We ran PET-OMAD-S (machine-learned potential) on SnInSc4C2 (space group P-6m2, #187) and found that its conventional cell volume is 143.3 Å³ and its number of atoms in the cell is 8.

When C6H6Al2F2O4 (space group P-1) is calculated with rVV10, the cell volume is 209.9 Å³ and the number of atoms in the cell is 20.

When GeSi4 (space group R-3m, #166) is calculated with PBEsol, the cell volume V (hexagonal axes, 30 atoms) is 615.5 Å³ and the volume per atom is 20.52 Å³.

We ran r2SCAN on KNaCa2B2O6 (space group P-6, #174) and found that its unit-cell volume is 157.2 Å³ and its number of formula units Z is 1.

When FeSi-type MnSi is calculated with r2SCAN+rVV10, the unit-cell volume is 94.01 Å³ and the number of atoms in the cell is 8.

When CrCuAg6F12 (space group R-3, #148) is calculated with PBE+U, the unit cell volume (hexagonal axes, Z = 3) is 937.8 Å³.

When GeCoSi (space group F-43m, #216) is calculated with PBEsol, the cell volume V (12 atoms) is 161.7 Å³.

We ran SevenNet-l3i5 (machine-learned potential) on SiGe (space group P3m1, #156) and found that its conventional cell volume is 132.1 Å³ and its number of atoms in the cell is 6.

We ran PET-OMat-S (machine-learned potential) on PbFe5 (space group P-3m1, #164) and found that its unit cell volume (Z = 1) is 82.17 Å³ and its volume per atom is 13.70 Å³.

We ran PBE+D3(BJ) on TiCl4 (space group P2/c, #13) and found that its unit-cell volume is 246.0 Å³ and its number of atoms in the cell is 10.

We ran r2SCAN on Ir8Mn (space group I4/mmm, #139) and found that its conventional cell volume (18 atoms) is 253.4 Å³.

We ran PBE on Ni16Os7Sc6 (space group Fm-3m, #225) and found that its unit cell volume is 1637 Å³ and its number of formula units Z is 4.

We ran r2SCAN+U on MoCu2KF6 (space group P312, #149) and found that its cell volume (10 atoms) is 153.4 Å³.

We ran rSCAN on InAu2Ca (space group Fm-3m, #225) and found that its conventional cell volume is 341.7 Å³ and its number of formula units Z is 4.

We ran PET-MAD-S 1.6 (machine-learned potential) on Sn3Ge2C3 (space group Cmm2) and found that its cell volume (Z = 2) is 295.9 Å³.

When KLaFe2O5 (space group P4/mmm) is calculated with r2SCAN+U, the volume of the unit cell (9 atoms) is 119.7 Å³.

We ran HSE06 on BaFrF3 (space group Pnma, #62) and found that its unit cell volume (20 atoms) is 512.6 Å³ and its volume per atom is 25.63 Å³.

When Ca4InSb (space group P4/mmm) is calculated with r2SCAN, the unit cell volume (Z = 1) is 215.0 Å³.

When Bi2TlAl (space group I-42d, #122) is calculated with r2SCAN+SOC, the conventional cell volume is 588.2 Å³ and the number of atoms in the cell is 16.

We ran MACE-MPA-0+D3(BJ) (machine-learned potential) on AlGaIn2O6 (space group P-6m2, #187) and found that its unit cell volume (10 atoms) is 114.2 Å³.

When GaAgSeTe (space group I212121, #24) is calculated with LDA, the conventional cell volume (16 atoms) is 418.8 Å³.

When Ta4AuIn3 (space group P4/mmm) is calculated with HSE06, the cell volume is 150.2 Å³ and the number of atoms in the cell is 8.

We ran HSE06 on PtNiRu2Si2 (space group P4/mmm, #123) and found that its volume of the conventional unit cell is 75.70 Å³ and its number of atoms in the cell is 6.

We ran PBE on ScCr6Ge6 (space group P6/mmm) and found that its unit cell volume is 183.2 Å³, its number of atoms in the cell is 13 and its volume per atom is 14.09 Å³.